formula & space group & theory & remark & total spin moment [μB/formula unit] \\
\hline
Co2Mn & P-3m1 & r²SCAN & - & 7.22 \\
CsTi9Nb6N18 & P-31m & r²SCAN & - & 0.00 \\
Ta2InBiY2O12 & P2/c & r²SCAN & - & 0.00 \\
NaTlSe2 & I-42d & HSEsol & - & 0.00 \\
MnAs & R-3m & r²SCAN & - & 3.85 \\
Sr2GaOsO6 & R-3 & HSE06 & - & 1.5 \\
CoW & Pm-3m & r²SCAN & not the ground state & 2.35 \\
NaNi4Sb2 & R-3m & r²SCAN & - & 0.00 \\
V2SrBa3O8 & Amm2 & r²SCAN & another spin order may be lower & 2.00 \\
CaGe3 & I4/mmm & r2SCAN+rVV10 & - & 0.00 \\
Cs2Fe4GeO9 & C2 & r²SCAN & - & 0.00 \\
TiTaSi & P-62m & r²SCAN & - & 0.00 \\
Tl2CaBa4Sb & I4/mcm & PBEsol & - & 0.00 \\
Ba3NaO2 & Pmmn & r²SCAN & the magnetic order is undecided & 0.41 \\
ScNi3BeGa & R3m & r²SCAN & - & 0.00 \\
LaGdC4 & Cmmm & r²SCAN & - & 0.00 \\
ZnRh5Fe4 & P4/mmm & PBEsol & another spin order may be lower & 17.21 \\
Sn5SbTe4 & I4/mmm & r²SCAN & - & 0.00 \\
NaCu3HfSe4 & P-43m & HSE06 & - & 0.00 \\
Tl9SbTe6 & I4 & r2SCAN+rVV10 & - & 0.00 \\
chalcopyrite AlCuSe2 & I-42d & HSE06 & - & 0.00 \\
V3Rh2 & I4/mmm & r²SCAN & - & 0.00 \\
VB2F8 & C2/m & LDA+U & - & 3.00 \\
Al4Tl2Te9 & P-1 & r2SCAN+rVV10 & - & 0.00 \\